r2SCAN gives Ba2Pt3Sn4Ge [P-4m2] a density of states at the Fermi level with spin-orbit coupling of 0.44 per eV per atom. r2SCAN gives Y7Rh2Se2 [Imm2] an unscreened free-electron (Drude) plasma energy of 1.44 eV, a smallest principal Drude plasma energy ħω_p of 0.83 eV, a lowest bulk plasmon energy of 14.35 eV, a −ε1/ε2 at 633 nm of 0.04, a solar-weighted absorptance of an optically thick sample of 51 % and a daylight transmission at 10 nm thickness of 42 %. r2SCAN predicts that Ca5YbO6 [C2/m] has a volume per atom of 13.8 Å³ per atom. r2SCAN predicts that ordered ZnIn0.5Ga4.5 [P6/mmm] has a g(EF) of 0.35 per eV per atom.